Simulation summary

DFT-PBEsol run on L12 TiPd3 (space group Pm-3m), -1.6% uniaxial strain along [001] finished: resistivity from phonons at 300 K (in the basal plane) = 11.18 μΩ cm, resistivity from phonons at 300 K (along c) = 12.30 μΩ cm, electron-phonon coupling constant λ = 0.068, electrons' mean free path at 300 K = 44.72 nm